[r2SCAN] orthorhombic Zn9Ca3Ge2 (Immm): volume per atom = 18 A^3/atom